Computed values

- AuSn (space group Pnma, no. 62), neutral Sn vacancy defect (Vac_Sn), Sn-rich: r2SCAN meta-GGA unrelaxed formation energy 1.09 eV
- Ti3SnC (space group Cmcm), neutral Ti vacancy, site 8f at 0 0.38 0.04, Ti-rich: r2SCAN meta-GGA unrelaxed formation energy 3.89 eV, change of net moment 0.0 μB
- Ti3NiAl2N (space group Fd-3m, no. 227), neutral Ni vacancy defect (Vac_Ni), Ni-rich: r2SCAN meta-GGA unrelaxed formation energy 3.39 eV, change of net moment 0.0 μB
- CsRb2SiF7 (space group P4/mbm, no. 127), neutral Rb vacancy defect (Vac_Rb), Rb-rich: r2SCAN meta-GGA unrelaxed formation energy 6.23 eV
- Pb3Pa2Se8 (space group C2/m), neutral Pb vacancy, site 2a at 0 0 0, Pb-rich: r2SCAN+rVV10 unrelaxed formation energy 2.31 eV, change of net moment 0.0 μB
- CaRhIn (space group Pnma, no. 62), neutral In vacancy defect (Vac_In), In-rich: r2SCAN meta-GGA (remark: ends as Rh on In's site beside a vacancy of Rh) unrelaxed formation energy 2.69 eV, change of net moment 0.0 μB
- BaNb(PO4)2 (space group C2/m, no. 12), neutral O vacancy defect (Vac_O), Wyckoff 4i, x = 0.31, y = 0, z = 0.89, oxygen-rich growth: r2SCAN meta-GGA unrelaxed formation energy 4.92 eV, change of net moment 0.0 μB
- Ga3AlN4 (space group Cm), neutral N vacancy, site 2a at 0.44 0 0.77, N-rich: r2SCAN meta-GGA unrelaxed formation energy 4.37 eV, change of net moment 1 μB
- ilmenite-type TiSnO3, neutral O vacancy defect (Vac_O), O-rich: r2SCAN+rVV10 unrelaxed formation energy 5.59 eV, change of net moment 0.0 μB
- Pr3Au3Bi4 (space group I-43d), neutral Bi vacancy, Bi-rich: r2SCAN+rVV10 (remark: ends as Au on Bi's site beside a vacancy of Au) unrelaxed formation energy 2.75 eV
- Li4Ta3NbO12 (space group R3, no. 146), neutral O vacancy defect (Vac_O), 9b site (0.05, 0.34, 0.61), under O-rich conditions: r2SCAN meta-GGA unrelaxed formation energy 6.84 eV, change of net moment 0.0 μB
- Co2RuGa3 (space group P4/mmm), neutral Ga vacancy, site 2h at 0.5 0.5 0.17, Ga-rich: r2SCAN meta-GGA (remark: ends as Co on Ga's site beside a vacancy of Co) unrelaxed formation energy 2.84 eV, change of net moment 3 μB
- β-BiTaO4, neutral Ta vacancy defect (Vac_Ta), Wyckoff 2i, x = 0.26, y = 0.68, z = 0.31, tantalum-rich growth: r2SCAN meta-GGA unrelaxed formation energy 20.23 eV, change of net moment 1 μB
- Sr3Ga3Ge2SbO14 (space group P321), neutral O vacancy, site 2d at 1/3 2/3 0.81, O-rich: r2SCAN meta-GGA unrelaxed formation energy 4.14 eV, change of net moment 0.0 μB
- Nb3Si2 (space group P4/mbm), neutral Si vacancy, Si-rich: r2SCAN meta-GGA unrelaxed formation energy 2.50 eV, change of net moment 0.0 μB
- Mg3MnTe4 (space group P-4m2, no. 115), neutral Mg vacancy defect (Vac_Mg), Wyckoff 2f, x = 0.5, y = 0.5, z = 0.25, magnesium-rich growth conditions: r2SCAN+rVV10 unrelaxed formation energy 4.44 eV, change of net moment 2 μB
- gahnite (ZnAl2O4), neutral O vacancy defect (Vac_O), O-rich: r2SCAN meta-GGA unrelaxed formation energy 6.82 eV, change of net moment 0.0 μB
- Mg2Al4Si5O18 (space group Cccm, no. 66), neutral Mg vacancy defect (Vac_Mg), Mg-rich: r2SCAN meta-GGA unrelaxed formation energy 11.27 eV, change of net moment 2 μB
- V4Co2N (space group Fd-3m, no. 227), neutral Co vacancy defect (Va_Co), Co-rich: r2SCAN meta-GGA unrelaxed formation energy 1.85 eV, change of net moment -1.6 μB
- CrGeTe3 (space group R-3, no. 148), neutral Ge vacancy defect (Vac_Ge), Ge-rich: r2SCAN+rVV10 unrelaxed formation energy 2.49 eV, change of net moment -2 μB
- lakargiite (CaZrO3), neutral Ca vacancy defect (Vac_Ca), Ca-rich: r2SCAN meta-GGA unrelaxed formation energy 11.03 eV, change of net moment 2 μB
- MnP-type NiSi, neutral Ni vacancy defect (Vac_Ni), Ni-rich: r2SCAN meta-GGA unrelaxed formation energy 2.35 eV, change of net moment 0.0 μB
- cuprite (Cu2O), neutral Cu vacancy defect (Vac_Cu), Cu-rich: r2SCAN meta-GGA unrelaxed formation energy 0.66 eV
- K2Ru(SO4)2·6H2O (space group P2_1/c, no. 14), neutral H vacancy defect (Vac_H), lattice site 4e, (x, y, z) = (0.35, 0.56, 0.41), at the H-rich chemical potential: r2SCAN meta-GGA unrelaxed formation energy 1.59 eV